Calculated properties

When TiSi2O6 (C2) is calculated with DFT (r2SCAN), the unit cell volume (Z = 2) is 257.9 Å³ and the volume per atom is 14.33 Å³. We ran PET-MAD-S 1.6 (machine-learned potential) on BaRuAsF (P4/nmm) and found that its cell volume is 165.0 Å³ and its number of formula units Z is 2. When wurtzite AlAs is calculated with DFT (PBE), the unit-cell volume is 93.98 Å³, the number of formula units Z is 2 and the volume per atom is 23.49 Å³. When AgNCO (Cmcm) is calculated with SCAN+rVV10 (remark: doubtful: it relaxed to a cell whose proportions differ from the given one's by over 8%), the unit cell volume (16 atoms) is 226.7 Å³. We ran r2SCAN+rVV10 on Y5GeS4 (I4/m) and found that its unit cell volume is 437.0 Å³ and its number of formula units Z is 2. When MgCo4Ga3 (R-3m) is calculated with DFT (PBEsol), the volume of the conventional unit cell (hexagonal axes, Z = 3) is 281.3 Å³ and the volume per atom is 11.72 Å³. When La6Sn2ON (Fm-3m) is calculated with BEEF-vdW, the unit cell volume (40 atoms) is 1065 Å³. We ran PET-MAD-S 1.6 (machine-learned potential) on Sr2HfTiO6 (Pmm2) and found that its unit cell volume (10 atoms) is 130.9 Å³ and its volume per atom is 13.09 Å³. We ran DFT (r2SCAN) on Lu2YFe3Al3 (Imma) and found that its cell volume (36 atoms) is 638.6 Å³. When Sc5SbBi4 (Immm) is calculated with PET-OMAD-S (machine-learned potential), the unit cell volume (Z = 2) is 515.4 Å³. When KGaSi (P-6m2) is calculated with PET-MAD-S 1.6 (machine-learned potential), the unit cell volume is 79.62 Å³ and the number of formula units Z is 1. When Pb3SnS4 (P4/mmm) is calculated with r2SCAN+SOC, the unit cell volume is 208.0 Å³, the number of formula units Z is 1 and the volume per atom is 26.00 Å³. We ran DFT (PBEsol) on Mn3Co2PtRu2 (Fmm2) (remark: not the ground state) and found that its cell volume is 382.9 Å³, its number of atoms in the cell is 32 and its volume per atom is 11.97 Å³. We ran PET-OMAD-S (machine-learned potential) on TiSi5C6 (P3m1) and found that its unit cell volume is 129.3 Å³, its number of formula units Z is 1 and its volume per atom is 10.78 Å³. We ran SG4 on Sc2NaInSe4 (P2/m) and found that its unit cell volume (Z = 1) is 187.0 Å³. We ran DFT (PBEsol) on Sc2Ru3Sn (C2/m) and found that its cell volume V (12 atoms) is 190.8 Å³ and its volume per atom is 15.90 Å³. We ran DFT (r2SCAN) on Fe3CoSi4 (R3) and found that its unit cell volume (hexagonal axes, 24 atoms) is 259.2 Å³ and its volume per atom is 10.80 Å³. We ran r2SCAN+rVV10 on NiCo3S4 (P1) and found that its conventional cell volume is 327.8 Å³ and its number of atoms in the cell is 24. When Ba3NbO6 (P1) is calculated with r2SCAN+rVV10, the unit cell volume is 172.6 Å³ and the number of formula units Z is 1. When Hg2PbSnS4 (Cmmm) is calculated with DFT (LDA), the unit cell volume is 346.7 Å³ and the number of formula units Z is 2. We ran r2SCANh on Ag8NbP7N16 (C2) and found that its cell volume V is 1467 Å³ and its number of atoms in the cell is 128. When LiCaBO3 (P-1) is calculated with DFT (r2SCAN), the cell volume V is 132.7 Å³ and the number of atoms in the cell is 12. When spinel MnO2 is calculated with DFT (PBEsol) (remark: not the ground state), the unit cell volume is 514.1 Å³, the number of formula units Z is 16 and the volume per atom is 10.71 Å³. When MgMn2Pd3 (Cmme) is calculated with DFT (r2SCAN), the unit cell volume is 361.9 Å³ and the number of formula units Z is 4. When Fe5S4 (I4/m) is calculated with MACE-MPA-0 (machine-learned potential), the unit cell volume is 234.1 Å³ and the number of formula units Z is 2. We ran PET-MAD-S 1.6 (machine-learned potential) on rock-salt TaN and found that its volume of the conventional unit cell is 84.84 Å³ and its number of formula units Z is 4. We ran DFT (r2SCAN) on NaC4 (Immm) and found that its volume of the unit cell (20 atoms) is 315.4 Å³. We ran DFT (r2SCAN) on K2BaOsO4 (I-4m2) and found that its unit cell volume is 281.8 Å³ and its number of formula units Z is 2. We ran TPSS on AlAsO4 (I-4) and found that its volume of the conventional unit cell is 206.0 Å³ and its number of formula units Z is 2. When MgCdTeS (Pm) is calculated with B1WC, the cell volume is 225.3 Å³, the number of formula units Z is 2 and the volume per atom is 28.17 Å³. We ran DFT (r2SCAN) on Fe2Ru9Ag (P4/mmm) (remark: doubtful) and found that its unit cell volume is 164.2 Å³ and its number of formula units Z is 1. We ran PET-OMat-S (machine-learned potential) on Fe5SbAs3 (Imm2) and found that its unit cell volume (18 atoms) is 262.1 Å³.